Calculated properties

1. Ca₂LaNi₆Zn₉ (P6/mmm): r²SCAN unscreened plasma energy of the conduction electrons 4.24 eV, smallest principal Drude plasma energy ħω_p 3.30 eV, lowest volume plasmon energy Ep 12.35 eV, plasmonic figure of merit −ε′/ε″ at 633 nm 0.21, solar absorptance αs (opaque) 37 %, daylight transmission at 10 nm thickness 26 %
2. MgGa₆Sn₂ (C2/m): r²SCAN unscreened plasma energy of the conduction electrons 7.80 eV, smallest principal Drude plasma energy ħω_p 7.21 eV, lowest volume plasmon energy Ep 13.65 eV, plasmonic figure of merit −ε′/ε″ at 633 nm 1.7, solar absorptance αs (opaque) 13 %, daylight transmission at 10 nm thickness 10 %
3. Ca₂Ir₅Si₄ (Fmmm): r²SCAN unscreened plasma energy of the conduction electrons 4.04 eV, smallest principal Drude plasma energy ħω_p 1.99 eV, lowest volume plasmon energy Ep 19.26 eV, plasmonic figure of merit −ε′/ε″ at 633 nm 0.12, solar absorptance αs (opaque) 45 %, daylight transmission at 10 nm thickness 36 %
4. IrCuIn4 (I4/mcm): r²SCAN unscreened plasma energy of the conduction electrons 5.00 eV, smallest principal Drude plasma energy ħω_p 4.38 eV, lowest volume plasmon energy Ep 12.44 eV, plasmonic figure of merit −ε′/ε″ at 633 nm 0.52, solar absorptance αs (opaque) 35 %, daylight transmission at 10 nm thickness 35 %
5. HfZrMo (I4mm): r²SCAN unscreened plasma energy of the conduction electrons 4.48 eV, smallest principal Drude plasma energy ħω_p 3.50 eV, lowest volume plasmon energy Ep 12.84 eV, solar absorptance αs (opaque) 42 %, daylight transmission at 10 nm thickness 24 %, hyperbolic window width 0.00 eV
6. MgRuP (P4/nmm): r²SCAN unscreened plasma energy of the conduction electrons 4.19 eV, smallest principal Drude plasma energy ħω_p 2.41 eV, lowest volume plasmon energy Ep 20.52 eV, solar absorptance αs (opaque) 55 %, daylight transmission at 10 nm thickness 32 %, hyperbolic window width 0.01 eV
7. MgMnZn₄ (F4̄3m): r²SCAN unscreened plasma energy of the conduction electrons 3.80 eV, lowest volume plasmon energy Ep 12.76 eV, plasmonic figure of merit −ε′/ε″ at 633 nm 0.25, solar absorptance αs (opaque) 33 %, daylight transmission at 10 nm thickness 15 %, average interband ε₂ between 800 and 2500 nm 60
8. ordered SnAs₀.₈P₀.₂ (I4/mmm): r²SCAN unscreened plasma energy of the conduction electrons 8.40 eV, smallest principal Drude plasma energy ħω_p 7.90 eV, lowest volume plasmon energy Ep 16.10 eV, plasmonic figure of merit −ε′/ε″ at 633 nm 0.18, solar absorptance αs (opaque) 26 %, daylight transmission at 10 nm thickness 9 %